Computed values

At the WC level, Ba3SrAsSe2I (Pm, monoclinic) (remark: doubtful: it includes the strain energy of another functional's geometry) shows an energy of mixing from Ba4AsSe2I and Sr4AsSe2I in the P2/m structure of 10.67 meV/atom.